r²SCAN+rVV10 shifted to the HSE06 gap predicts that triclinic C₅H₁₁Cl₂O₃V (P1̄, No. 2) has a static refractive index n(0) of 1.77, an electronic contribution to the dielectric constant of 3.14, a n at 589 nm of 1.82, a zero-frequency electronic birefringence Δn(0) of 0.101, an optical birefringence at 589 nm of 0.125 and a constringence of 20.
r²SCAN shifted to the HSE06 gap predicts that trigonal Er₂O₂Se (P3̄m1, No. 164) has a static refractive index n(0) of 2.24, an electronic contribution to the dielectric constant of 5.01, a n at 589 nm of 2.31, a zero-frequency electronic birefringence Δn(0) of 0.036, an optical birefringence at 589 nm of 0.036 and a constringence of 25.
r²SCAN shifted to the HSE06 gap predicts that tetragonal GeH₂O₄Sr (I4̄2d, No. 122) has a static refractive index n(0) of 1.69, an electronic contribution to the dielectric constant of 2.86, a n at 589 nm of 1.71, a zero-frequency electronic birefringence Δn(0) of 0.033, an optical birefringence at 589 nm of 0.034 and a constringence of 60.
r²SCAN shifted to the HSE06 gap gives PbMgCr2O8 (P-3m1) a static refractive index n(0) of 2.11, an electronic contribution to the dielectric constant of 4.44, a n at 589 nm of 2.20, a zero-frequency electronic birefringence Δn(0) of 0.043, an optical birefringence at 589 nm of 0.074 and a constringence of 15.
r²SCAN shifted to the HSE06 gap predicts that orthorhombic O₅Sr₂W (Cmcm, No. 63) has a static refractive index n(0) of 1.94, an electronic contribution to the dielectric constant of 3.77, a n at 589 nm of 2.00, a zero-frequency electronic birefringence Δn(0) of 0.024, an optical birefringence at 589 nm of 0.017 and a constringence of 24.
r²SCAN shifted to the HSE06 gap predicts that rhombohedral B₆Ba₆O₁₈SrZr (R3̄, No. 148) has a static refractive index n(0) of 1.75, an electronic contribution to the dielectric constant of 3.06, a n at 589 nm of 1.77, a zero-frequency electronic birefringence Δn(0) of 0.007, an optical birefringence at 589 nm of 0.007 and a constringence of 54.
r²SCAN+U shifted to the HSE06 gap gives trigonal CsMoO₈S₂ (P3̄, No. 147) a static refractive index n(0) of 1.67, an electronic contribution to the dielectric constant of 2.80, a n at 589 nm of 1.69, a zero-frequency electronic birefringence Δn(0) of 0.006, an optical birefringence at 589 nm of 0.006 and a constringence of 47.
r²SCAN+U shifted to the HSE06 gap gives MnAuO3 (P21/m) a static refractive index n(0) of 2.35, an electronic contribution to the dielectric constant of 5.52, a n at 589 nm of 2.47, a zero-frequency electronic birefringence Δn(0) of 0.373, an optical birefringence at 589 nm of 0.422 and a constringence of 13.
r²SCAN shifted to the HSE06 gap predicts that Li2Ag2HgF6 (C2/m) has a static refractive index n(0) of 1.71, an electronic contribution to the dielectric constant of 2.91, a n at 589 nm of 1.75, a zero-frequency electronic birefringence Δn(0) of 0.068, an optical birefringence at 589 nm of 0.088 and a direct absorption onset at α = 1 μm⁻¹ of 3.21 eV.
r²SCAN shifted to the HSE06 gap gives orthorhombic F₄GaLi (Cmmm, No. 65) a static refractive index n(0) of 1.44, an electronic contribution to the dielectric constant of 2.07, a n at 589 nm of 1.45, a zero-frequency electronic birefringence Δn(0) of 0.030, an optical birefringence at 589 nm of 0.031 and a constringence of 110.
r²SCAN shifted to the HSE06 gap predicts that trigonal CdIrO₆Te (P3̄1c, No. 163) has a static refractive index n(0) of 2.58, an electronic contribution to the dielectric constant of 6.67, a n at 589 nm of 1.73, a zero-frequency electronic birefringence Δn(0) of 0.658, an optical birefringence at 589 nm of 1.254 and a direct absorption onset at α = 1 μm⁻¹ of 1.54 eV.
r²SCAN+rVV10 shifted to the HSE06 gap predicts that monoclinic Br₆Cs₃Rh (C2/m, No. 12) has a static refractive index n(0) of 1.85, an electronic contribution to the dielectric constant of 3.42, a n at 589 nm of 1.92, a zero-frequency electronic birefringence Δn(0) of 0.021, an optical birefringence at 589 nm of 0.024 and a constringence of 17.
r²SCAN+rVV10 shifted to the HSE06 gap gives orthorhombic Cl₃Dy (Cmcm, No. 63) a static refractive index n(0) of 1.92, an electronic contribution to the dielectric constant of 3.68, a n at 589 nm of 1.95, a zero-frequency electronic birefringence Δn(0) of 0.087, an optical birefringence at 589 nm of 0.094 and a constringence of 38.
r²SCAN+U shifted to the HSE06 gap gives CrSnMoO6 (P42nm) a static refractive index n(0) of 2.44, an electronic contribution to the dielectric constant of 5.95, a n at 589 nm of 2.66, a zero-frequency electronic birefringence Δn(0) of 0.104, an optical birefringence at 589 nm of 0.267 and a direct absorption onset at α = 1 μm⁻¹ of 1.89 eV.
r²SCAN shifted to the HSE06 gap gives monoclinic Ba₂EuO₆Ru (C2/m, No. 12) a static refractive index n(0) of 2.32, an electronic contribution to the dielectric constant of 5.37, a n at 589 nm of 2.57, a zero-frequency electronic birefringence Δn(0) of 0.050, an optical birefringence at 589 nm of 0.141 and a direct absorption onset at α = 1 μm⁻¹ of 2.32 eV.
r²SCAN shifted to the HSE06 gap gives cubic F₇InLi₄ (F4̄3m, No. 216) a static refractive index n(0) of 1.35, an electronic contribution to the dielectric constant of 1.83, a n at 589 nm of 1.36, a constringence of 95, a direct absorption onset at α = 1 μm⁻¹ of 8.37 eV and a computed blueshift of the absorption onset from the bandgap of 0.26 eV.